MnGaCr2Te6 [R3, No. 146] by r²SCAN+rVV10 → log-log slope of magnetic moment versus volume 0.67, B 58.8 GPa
orthorhombic CoMn$_3$Sc$_2$ [Cmcm] by r2SCAN meta-GGA → volume per atom 16 Å3/atom
Ba2Sr5Bi3P2 [I4/mmm] by r²SCAN+rVV10 → formation energy per atom -1.1 eV atom⁻¹
hexagonal PaSiB [P$\bar{6}$m2] by r2SCAN meta-GGA → V$_{zz}$(Si) -1.96 ×10²¹ V/m², asymmetry parameter of the electric field gradient at Si 0.00, V$_{zz}$(B) -0.19 ×10²¹ V/m², asymmetry parameter of the electric field gradient at B 0.00, unsigned quadrupole coupling constant (QCC) of B 0.182 MHz, highest NQR transition frequency for B 0.091 MHz
cubic HgEu [Pm$\bar{3}$m] by r2SCAN meta-GGA → 5d-projected electron count per Eu site in the occupied bands 1.9, E$_F$-referenced center of mass of the occupied Eu 5d partial DOS -2.09 eV, 4f-projected electron count per Eu site in the occupied bands 6.9, E$_F$-referenced center of mass of the occupied Eu 4f partial DOS -0.43 eV, 5d-projected electron count per Hg site in the occupied bands 9.9, E$_F$-referenced center of mass of the occupied Hg 5d partial DOS -7.57 eV
tetragonal IrSc$_2$O$_6$ [P4$_2$/mnm] by HSE06 hybrid DFT → calculated E$_g$ (direct) 1.58 eV
orthorhombic GaInCa$_2$O$_5$ [Cmc2$_1$] by r2SCAN meta-GGA → 5s-projected electron count per In site in the occupied bands 0.6, band center ε_5s − E$_{VBM}$ of occupied In states -4.55 eV, 5p-projected electron count per In site in the occupied bands 0.7, band center ε_5p − E$_{VBM}$ of occupied In states -2.68 eV, 4s-projected electron count per Ga site in the occupied bands 0.5, band center ε_4s − E$_{VBM}$ of occupied Ga states -5.36 eV
cubic IrFe [Pm$\bar{3}$m] by r2SCAN meta-GGA → rigidity modulus 101 GPa, Young modulus 267 GPa, Poisson ratio (ν) 0.33, ρ$_{calc}$ 15.4 g/cc, B 256 GPa, universal elastic anisotropy index 2.5
tetragonal Rh$_{12}$RuFe$_3$ [P4/mmm] by r2SCAN meta-GGA → ρλ figure of merit along the worst transport axis 17.8 ×10⁻¹⁶ Ω m², current spin polarisation P -4 %
rhombohedral YLaSbAs [R3m] by r²SCAN+rVV10 → Fermi-level density of states g(E$_F$) in the presence of SOC 0.11 per eV per atom
rhombohedral Zn$_{15}$Rh$_2$Sc$_2$ [R$\bar{3}$m] by r2SCAN meta-GGA → V$_{zz}$(Sc) -1.46 ×10²¹ V/m², asymmetry parameter of the electric field gradient at Sc 0.00, unsigned quadrupole coupling constant (QCC) of Sc 7.76 MHz, highest NQR transition frequency for Sc 1.66 MHz, V$_{zz}$(Rh) 4.02 ×10²¹ V/m², asymmetry parameter of the electric field gradient at Rh 0.00
monoclinic In$_2$ZnTe$_2$Se$_2$ [C2] by r²SCAN+rVV10 → energy separation between the two highest valence bands 0.27 eV
orthorhombic Zn$_3$MgSTe$_2$Se [Pmm2] by PET-OMAD-S (machine-learned potential) → volume per atom 25 Å3/atom
FeTb7I12 [R-3, no. 148], neutral I vacancy (VI), 18f site at (0.02, 0.59, 0.16), I-rich conditions by r²SCAN+rVV10 → formation energy before relaxation 3.46 eV, change in total magnetic moment excluding 4f moments -1 μB
Na2CuF6 [P21/c] by r²SCAN shifted to the HSE06 gap → n(589 nm) at 12° from the a axis 1.78, refractive index n$_b$ at 589 nm 1.82, principal refractive index at 589 nm (axis inclined 19° to c) 1.94
triclinic ScYLa$_2$O$_6$ [P1] by MACE-MPA-0 (machine-learned potential) → isotropic aggregate V$_S$ 3.053 km/s, elastic-constant Debye temperature T$_D$ 404.8 K